DFT results

r²SCAN with spin–orbit coupling predicts that positive charge carriers (holes) in Sb2S3 (C2/m, #12) (remark: The undoped crystal's own electrons and holes change the coefficient by 10 μV/K or more up to 10¹⁸ per cm³ at 900 K, and the second set's often at heavier doping and lower temperature too. Those values hang on the gap, and on giving electrons and holes the same relaxation time. r2SCAN usually makes a gap too narrow. HSE06 gives these bands a gap of 1.69 eV) has a maximum power factor divided by relaxation time at room temperature of 16 ×10¹⁰ W/(m K² s), a maximum power factor divided by relaxation time at 600 K of 29 ×10¹⁰ W/(m K² s) and a maximum power factor divided by relaxation time at 900 K of 37 ×10¹⁰ W/(m K² s). r²SCAN with spin–orbit coupling predicts that electron transport in double perovskite Cs2NaErCl6 has a maximum power factor divided by relaxation time at room temperature of 11 ×10¹⁰ W/(m K² s), a maximum power factor divided by relaxation time at 600 K of 25 ×10¹⁰ W/(m K² s) and a maximum power factor divided by relaxation time at 900 K of 31 ×10¹⁰ W/(m K² s). r²SCAN with spin–orbit coupling gives positive charge carriers (holes) in Li2Ti6O13 (C2/m, #12) (remark: The holes are so heavy that they may hop rather than move in bands, which the calculation assumes) a maximum power factor divided by relaxation time at room temperature of 8.5 ×10¹⁰ W/(m K² s) and a maximum power factor divided by relaxation time at 600 K of 10 ×10¹⁰ W/(m K² s). r²SCAN with spin–orbit coupling predicts that electron transport in ordered Ba0.5Sr0.5O (R-3m, #166) has a maximum power factor divided by relaxation time at room temperature of 11 ×10¹⁰ W/(m K² s), a maximum power factor divided by relaxation time at 600 K of 30 ×10¹⁰ W/(m K² s) and a maximum power factor divided by relaxation time at 900 K of 55 ×10¹⁰ W/(m K² s). r²SCAN with spin–orbit coupling gives electron transport in Bi2ZnF8 (C2/m, #12) a maximum power factor divided by relaxation time at room temperature of 11 ×10¹⁰ W/(m K² s), a maximum power factor divided by relaxation time at 600 K of 20 ×10¹⁰ W/(m K² s) and a maximum power factor divided by relaxation time at 900 K of 28 ×10¹⁰ W/(m K² s). r²SCAN with spin–orbit coupling gives electron transport in MgHg2S3 (Cmc21, #36) a maximum power factor divided by relaxation time at room temperature of 1.6 ×10¹⁰ W/(m K² s), a maximum power factor divided by relaxation time at 600 K of 4.3 ×10¹⁰ W/(m K² s) and a maximum power factor divided by relaxation time at 900 K of 7.7 ×10¹⁰ W/(m K² s). HSE06 with spin–orbit coupling predicts that positive charge carriers (holes) in Cu2CdSiTe2Se2 (Fmm2, #42) has a maximum power factor divided by relaxation time at room temperature of 14 ×10¹⁰ W/(m K² s), a maximum power factor divided by relaxation time at 600 K of 39 ×10¹⁰ W/(m K² s) and a maximum power factor divided by relaxation time at 900 K of 62 ×10¹⁰ W/(m K² s). r²SCAN with spin–orbit coupling gives positive charge carriers (holes) in AgGaTe2 (P-4m2, #115) (remark: The undoped crystal's own electrons and holes change the coefficient by 10 μV/K or more up to 10¹⁹ per cm³ at 300 K, up to 10¹⁹ at 600 K and up to 10²⁰ at 900 K, and the second set's often at heavier doping and lower temperature too. Those values, of which some even have their sign reversed, hang on the gap, and on giving electrons and holes the same relaxation time. r2SCAN usually makes a gap too narrow. HSE06 gives these bands a gap of 0.31 eV) a maximum power factor divided by relaxation time at room temperature of 6.5 ×10¹⁰ W/(m K² s), a maximum power factor divided by relaxation time at 600 K of 27 ×10¹⁰ W/(m K² s) and a maximum power factor divided by relaxation time at 900 K of 53 ×10¹⁰ W/(m K² s). r²SCAN with spin–orbit coupling gives positive charge carriers (holes) in CaIn2 (P63/mmc, #194) (remark: The undoped crystal's own electrons and holes change the coefficient by 10 μV/K or more up to 10²⁰ per cm³ at 300 K, up to 10²¹ at 600 K and up to 10²¹ at 900 K, and the second set's often at heavier doping and lower temperature too. Those values, of which some even have their sign reversed, hang on the overlap, and on giving electrons and holes the same relaxation time. r2SCAN can close a real gap. HSE06 gives these bands no gap) a maximum power factor divided by relaxation time at room temperature of 1.3 ×10¹⁰ W/(m K² s), a maximum power factor divided by relaxation time at 600 K of 3.3 ×10¹⁰ W/(m K² s) and a maximum power factor divided by relaxation time at 900 K of 4.6 ×10¹⁰ W/(m K² s). r²SCAN with spin–orbit coupling gives electrons in Ba5As2O2 (Ima2) a max. power factor/τ (Seebeck magnitude ≥ 100 μV/K, T = 300 K) of 2.3 ×10¹⁰ W/(m K² s) and a max. power factor/τ (Seebeck magnitude ≥ 100 μV/K, T = 600 K) of 12 ×10¹⁰ W/(m K² s). HSE06 with spin–orbit coupling predicts that electrons in Na3AgO2 (Ibam) has a maximum power factor divided by relaxation time at room temperature of 3.4 ×10¹⁰ W/(m K² s), a maximum power factor divided by relaxation time at 600 K of 9.6 ×10¹⁰ W/(m K² s) and a maximum power factor divided by relaxation time at 900 K of 17 ×10¹⁰ W/(m K² s). HSE06 with spin–orbit coupling predicts that electron transport in MgSnF6 (R-3, #148) has a maximum power factor divided by relaxation time at room temperature of 3.3 ×10¹⁰ W/(m K² s), a maximum power factor divided by relaxation time at 600 K of 9.2 ×10¹⁰ W/(m K² s) and a maximum power factor divided by relaxation time at 900 K of 16 ×10¹⁰ W/(m K² s). HSE06 with spin–orbit coupling gives holes in BaAl2Sb2O7 (R32) a maximum power factor divided by relaxation time at room temperature of 6.1 ×10¹⁰ W/(m K² s), a maximum power factor divided by relaxation time at 600 K of 13 ×10¹⁰ W/(m K² s) and a maximum power factor divided by relaxation time at 900 K of 18 ×10¹⁰ W/(m K² s). r²SCAN with spin–orbit coupling gives electron transport in ordered In0.5Ga0.5Sb (I-42d, #122) (remark: The undoped crystal's own electrons and holes change the coefficient by 10 μV/K or more up to 10¹⁸ per cm³ at 600 K and up to 10¹⁹ at 900 K, and the second set's often at heavier doping and lower temperature too. Those values hang on the gap, and on giving electrons and holes the same relaxation time. r2SCAN usually makes a gap too narrow. HSE06 gives these bands a gap of 0.39 eV) a max. power factor/τ (Seebeck magnitude ≥ 100 μV/K, T = 300 K) of 0.34 ×10¹⁰ W/(m K² s). HSE06 with spin–orbit coupling predicts that positive charge carriers (holes) in CaAg2Te2 (P-3m1, #164) has a max. power factor/τ (Seebeck magnitude ≥ 100 μV/K, T = 300 K) of 5.7 ×10¹⁰ W/(m K² s). r²SCAN with spin–orbit coupling gives electrons in Ag2ZnO4 (I41/a) (remark: The undoped crystal's own electrons and holes change the coefficient by 10 μV/K or more up to 10¹⁹ per cm³ at 900 K, and the second set's often at heavier doping and lower temperature too. Those values hang on the gap, and on giving electrons and holes the same relaxation time. r2SCAN usually makes a gap too narrow. HSE06 gives these bands a gap of 2.18 eV) a maximum power factor divided by relaxation time at room temperature of 24 ×10¹⁰ W/(m K² s), a maximum power factor divided by relaxation time at 600 K of 32 ×10¹⁰ W/(m K² s) and a maximum power factor divided by relaxation time at 900 K of 33 ×10¹⁰ W/(m K² s). r²SCAN with spin–orbit coupling gives positive charge carriers (holes) in ZnIn2TeSe3 (P1, #1) a maximum power factor divided by relaxation time at room temperature of 5.6 ×10¹⁰ W/(m K² s), a maximum power factor divided by relaxation time at 600 K of 19 ×10¹⁰ W/(m K² s) and a maximum power factor divided by relaxation time at 900 K of 34 ×10¹⁰ W/(m K² s). HSE06 with spin–orbit coupling gives electron transport in (H3O)LiSO4 (Pna21, #33) a maximum power factor divided by relaxation time at 600 K of 8.9 ×10¹⁰ W/(m K² s) and a maximum power factor divided by relaxation time at 900 K of 17 ×10¹⁰ W/(m K² s). HSE06 with spin–orbit coupling predicts that electron transport in BaMgF4 (Cmcm, #63) has a maximum power factor divided by relaxation time at room temperature of 3.0 ×10¹⁰ W/(m K² s), a maximum power factor divided by relaxation time at 600 K of 8.1 ×10¹⁰ W/(m K² s) and a maximum power factor divided by relaxation time at 900 K of 15 ×10¹⁰ W/(m K² s). r²SCAN with spin–orbit coupling gives electron transport in InSbS (Cm, #8) (remark: The undoped crystal's own electrons and holes change the coefficient by 10 μV/K or more up to 10¹⁸ per cm³ at 900 K, and the second set's often at heavier doping and lower temperature too. Those values hang on the gap, and on giving electrons and holes the same relaxation time. r2SCAN usually makes a gap too narrow. HSE06 gives these bands a gap of 1.22 eV) a max. power factor/τ (Seebeck magnitude ≥ 100 μV/K, T = 300 K) of 4.3 ×10¹⁰ W/(m K² s) and a max. power factor/τ (Seebeck magnitude ≥ 100 μV/K, T = 600 K) of 25 ×10¹⁰ W/(m K² s). r²SCAN with spin–orbit coupling predicts that positive charge carriers (holes) in BaLa2In2S7 (Pbam, #55) has a maximum power factor divided by relaxation time at room temperature of 13 ×10¹⁰ W/(m K² s). HSE06 with spin–orbit coupling predicts that holes in alpha-NaVO3 (C2/c) (remark: The holes are so heavy that they may hop rather than move in bands, which the calculation assumes) has a maximum power factor divided by relaxation time at room temperature of 12 ×10¹⁰ W/(m K² s), a maximum power factor divided by relaxation time at 600 K of 15 ×10¹⁰ W/(m K² s) and a maximum power factor divided by relaxation time at 900 K of 15 ×10¹⁰ W/(m K² s). r²SCAN with spin–orbit coupling gives electron transport in Th2N2S (P-3m1, #164) a max. power factor/τ (Seebeck magnitude ≥ 100 μV/K, T = 300 K) of 3.4 ×10¹⁰ W/(m K² s) and a max. power factor/τ (Seebeck magnitude ≥ 100 μV/K, T = 600 K) of 12 ×10¹⁰ W/(m K² s). HSE06 with spin–orbit coupling predicts that electron transport in MgPt(BO3)2 (R-3, #148) has a maximum power factor divided by relaxation time at room temperature of 29 ×10¹⁰ W/(m K² s), a maximum power factor divided by relaxation time at 600 K of 32 ×10¹⁰ W/(m K² s) and a maximum power factor divided by relaxation time at 900 K of 29 ×10¹⁰ W/(m K² s). HSE06 with spin–orbit coupling predicts that positive charge carriers (holes) in Pb8Zn(BO3)6 (R-3, #148) has a maximum power factor divided by relaxation time at room temperature of 6.0 ×10¹⁰ W/(m K² s), a maximum power factor divided by relaxation time at 600 K of 9.4 ×10¹⁰ W/(m K² s) and a maximum power factor divided by relaxation time at 900 K of 11 ×10¹⁰ W/(m K² s). r²SCAN with spin–orbit coupling gives electron transport in SrAg2GeSe2S2 (C2, #5) (remark: The undoped crystal's own electrons and holes change the coefficient by 10 μV/K or more up to 10¹⁸ per cm³ at 900 K, and the second set's often at heavier doping and lower temperature too. Those values hang on the gap, and on giving electrons and holes the same relaxation time. r2SCAN usually makes a gap too narrow. HSE06 gives these bands a gap of 1.09 eV) a maximum power factor divided by relaxation time at room temperature of 6.5 ×10¹⁰ W/(m K² s), a maximum power factor divided by relaxation time at 600 K of 18 ×10¹⁰ W/(m K² s) and a maximum power factor divided by relaxation time at 900 K of 30 ×10¹⁰ W/(m K² s). r²SCAN with spin–orbit coupling predicts that electron transport in BaTe2F10 (C2/c, #15) has a maximum power factor divided by relaxation time at room temperature of 7.0 ×10¹⁰ W/(m K² s), a maximum power factor divided by relaxation time at 600 K of 10 ×10¹⁰ W/(m K² s) and a maximum power factor divided by relaxation time at 900 K of 11 ×10¹⁰ W/(m K² s). HSE06 with spin–orbit coupling predicts that electron transport in MgHfN2 (Pnma, #62) has a maximum power factor divided by relaxation time at room temperature of 6.7 ×10¹⁰ W/(m K² s), a maximum power factor divided by relaxation time at 600 K of 17 ×10¹⁰ W/(m K² s) and a maximum power factor divided by relaxation time at 900 K of 29 ×10¹⁰ W/(m K² s). r²SCAN with spin–orbit coupling gives electrons in PbMgF6 (R-3) a maximum power factor divided by relaxation time at room temperature of 3.7 ×10¹⁰ W/(m K² s), a maximum power factor divided by relaxation time at 600 K of 9.8 ×10¹⁰ W/(m K² s) and a maximum power factor divided by relaxation time at 900 K of 17 ×10¹⁰ W/(m K² s). r²SCAN with spin–orbit coupling gives holes in stannite Cu2ZnGeSe4 (I-42m) (remark: The undoped crystal's own electrons and holes change the coefficient by 10 μV/K or more up to 10¹⁹ per cm³ at 300 K, up to 10²⁰ at 600 K and up to 10²⁰ at 900 K, and the second set's often at heavier doping and lower temperature too. Those values, of which some even have their sign reversed, hang on the gap, and on giving electrons and holes the same relaxation time. r2SCAN usually makes a gap too narrow. HSE06 gives these bands a gap of 0.73 eV) a maximum power factor divided by relaxation time at room temperature of 12 ×10¹⁰ W/(m K² s), a maximum power factor divided by relaxation time at 600 K of 41 ×10¹⁰ W/(m K² s) and a maximum power factor divided by relaxation time at 900 K of 72 ×10¹⁰ W/(m K² s). HSE06 with spin–orbit coupling predicts that holes in Ca2AsI (R-3m) has a maximum power factor divided by relaxation time at room temperature of 6.2 ×10¹⁰ W/(m K² s), a maximum power factor divided by relaxation time at 600 K of 23 ×10¹⁰ W/(m K² s) and a maximum power factor divided by relaxation time at 900 K of 42 ×10¹⁰ W/(m K² s). r²SCAN with spin–orbit coupling gives electron transport in SrZrSi2O7 (P21/c, #14) (remark: The electrons are so heavy that they may hop rather than move in bands, which the calculation assumes) a maximum power factor divided by relaxation time at room temperature of 4.3 ×10¹⁰ W/(m K² s).